| formula | method | result |
|---|---|---|
| tetragonal SnO2(101) with a monoclinic Ta2O5(100) overlayer | r2SCAN+rVV10 with HSE06 band edges | valence-band edge of Ta2O5 above that of SnO2 -0.01 eV; conduction-band edge of Ta2O5 above that of SnO2 1.82 eV |
| tetragonal MgF2(101) with a monoclinic Te2O5(001) overlayer | r2SCAN+rVV10 with HSE06 band edges | valence-band edge of Te2O5 above that of MgF2 2.39 eV; conduction-band edge of Te2O5 above that of MgF2 -3.91 eV |
| orthorhombic ScAlN2(110) [wurtzite (10-10)] with a rhombohedral AlF3(10-14) overlayer | r2SCAN+rVV10 with HSE06 band edges | valence-band edge of AlF3 above that of ScAlN2 -3.97 eV; conduction-band edge of AlF3 above that of ScAlN2 2.56 eV |
| monoclinic ZrO2(11-1) with an orthorhombic InBr(110) overlayer | r2SCAN+rVV10 with HSE06 band edges | valence-band edge of InBr above that of ZrO2 3.00 eV; conduction-band edge of InBr above that of ZrO2 -0.892 eV |